Computed values

Sc6SiAs2Se3 (space group No. 12), neutral vacant Se site (site 1 of 2), 36-atom supercell / LDA / density of states within about 0.4 eV of the Fermi energy: 0.392 states/eV per atom
Ca6HfO8 (space group No. 225), Hf self-interstitial / HSE06 (remark: further charges may be stable) / E(0/-) - E_VBM: 5.71 eV / E_CBM - E(0/-): 0.14 eV
Rb2CoFeS4 (space group No. 70), at T = 300 K / r2SCAN+rVV10 (remark: These force constants put the top of the spectrum at 394 cm⁻¹, where frozen waves give 440, so the fit is doubtful) / median group speed of heat-carrying modes in the direction of best heat conduction: 1.9 km s⁻¹ / median relaxation time of heat-carrying phonons along the highest-κ direction: 2.9 ps
C14H14BrFO (space group No. 1) / r2SCAN+rVV10 / elastic tensor component C44: 4.5 GPa / elastic tensor component C55: 6.7 GPa / elastic tensor component C66: 14.2 GPa / elastic tensor component C14: 0.5 GPa / elastic tensor component C15: -1.4 GPa / elastic tensor component C16: 3.8 GPa
PbSe (space group Cm) / r2SCAN+rVV10 / average self-force constant of Pb: 67 N/m / average self-force constant of Se: 70 N/m
CrNb2O6 (space group C2/c), at 600 K / r2SCAN+U / lattice contribution to the thermal conductivity: 3.0 W/(m·K) / lattice contribution to thermal conductivity in the isotopically pure limit: 3.0 W/(m·K) / lattice thermal conductivity of a polycrystal with 100 nm grains: 2.6 W/(m·K) / thermal diffusivity of the lattice: 1.0 mm²/s / isochoric volumetric heat capacity: 2.91 MJ/(m³ K) / Cv-weighted anharmonic phonon linewidth as % of frequency: 4.3
dittmarite-type KMnPO4·H2O / r2SCAN+U / potassium electric field gradient (Vzz): -1.65 ×10²¹ V/m² / EFG asymmetry parameter η at the K site: 0.10 / K NQCC (absolute value): 2.40 MHz / highest nuclear quadrupole resonance frequency of potassium: 1.20 MHz / manganese electric field gradient (Vzz): -1.42 ×10²¹ V/m² / EFG asymmetry parameter η at the Mn site: 0.16
CuTaO3 (space group No. 148) / r2SCAN with spin–orbit coupling (remark: The undoped crystal's own electrons and holes change the coefficient by 10 μV/K or more up to 10¹⁸ per cm³ at 900 K, and the second set's often at heavier doping and lower temperature too. Those values hang on the gap, and on giving electrons and holes the same relaxation time. r2SCAN usually makes a gap too narrow. HSE06 gives these bands a gap of 2.93 eV; The holes are so heavy that they may hop rather than move in bands, which the calculation assumes) / thermoelectric power of the undoped crystal parallel to the a axis at 900 K: -718 μV/K / c-axis Seebeck coefficient αc (undoped, T = 900 K): -660 μV/K
CeMn3Cr4O12 (space group No. 204) / HSE06 / calculated Eg: 2.30 eV
LiMgWPd9 (space group No. 139) / r2SCAN / volume per atom: 14.9 Å^3/atom
Cu4AuAl (space group No. 12) / r2SCAN / L*: 85 / color coordinate a*: 9 / b* value: 17 / CIELAB chroma: 20
ScAu2Zn2 (space group No. 11) / r2SCAN / Zn–Zn nearest-neighbor distance: 2.68 angstrom / first-neighbor distance r(Au–Zn): 2.72 angstrom / first-neighbor distance r(Sc–Au): 2.74 angstrom